Simulation summary

Compound	Symmetry	System	Functional	Remark	Result
Br<sub>5</sub>NiTl<sub>2</sub>	I4mm	-	r²SCAN + spin-orbit coupling	-	magnetic anisotropy constant K 0.14 MJ/m³; magnetocrystalline anisotropy energy 0.21 meV per magnetic atom
CuMgP	Pnma	-	r²SCAN	-	mean phonon frequency ⟨ω⟩ for Mg atoms 225 cm-1; mean phonon frequency ⟨ω⟩ for Cu atoms 119 cm-1; mean phonon frequency ⟨ω⟩ for P atoms 267 cm-1
CrO(PO4)	P4/n	(001) surface	r²SCAN+rVV10	-	surface ionisation energy 7.66 eV
Ba<sub>2</sub>CoO<sub>6</sub>Te	Fm-3m	-	r²SCAN+U	-	total magnetic moment per atom 0.00 μB per atom
AuCdRbS<sub>2</sub>	Pcca	n-type carriers	HSE06 + spin-orbit coupling	-	Seebeck coefficient (1e+18 cm⁻³ doping, 300 K) -441 μV/K; Seebeck coefficient (1e+19 cm⁻³ doping, 300 K) -247 μV/K; Seebeck coefficient (1e+20 cm⁻³ doping, 300 K) -84 μV/K
Ni7Al3	C2/m	-	r²SCAN	-	formation enthalpy -0.46 eV per atom
cubic YZn (100) on a body-centered tetragonal Pa (101) substrate, lattice match 3	-	-	r²SCAN+rVV10	-	work of separation per unit area 2.64 J m⁻²; shortest distance across the interface 2.79 Å; junction contact potential 0.807 eV
orthorhombic GeSe (100) on a cubic CsH (111) substrate	-	-	r²SCAN+rVV10	-	work of separation per unit area 0.21 J m⁻²; shortest distance across the interface 3.89 Å; interfacial dipole 1.69 eV
AgAl<sub>3</sub>As<sub>2</sub>Se<sub>2</sub>	P-4m2	-	HSE	-	computed minimum direct band gap 2.07 eV; computed fundamental gap including spin–orbit effects 2.01 eV
PbCd3S4	Pm	+2.25% biaxial strain in the (001) plane	LC-ωPBE	-	computed minimum vertical band gap 7.152 eV
ZnSnAsP	I212121	Sn on Zn's site	r²SCAN with HSE06 band edges	further charges may be stable	charge-state transition level (2+/+) referenced to the VBM 1.09 eV; charge-state transition level (2+/+) under the CBM 0.04 eV
Y2SbTe	R-3m	-	r²SCAN	-	formation enthalpy -1.51 eV per atom
AuMnPd<sub>4</sub>	C2/m	-	r²SCAN	-	slope of ln(magnetic moment) vs. ln(volume) 0.27; bulk modulus 164 GPa
CoYZn	C2/m	-	r²SCAN	-	paramagnetic Curie–Weiss temperature 796 K
FrRb4F5	C2/m	-	r²SCAN	-	energy above the hull (EAH) 10 meV atom⁻¹; theoretical density 4.62 g/cm3; SOC-corrected formation energy -2.840 eV per atom
CdIO<sub>6</sub>Y	P-31c	-	r²SCAN	-	atomic volume 13.5 Å3/atom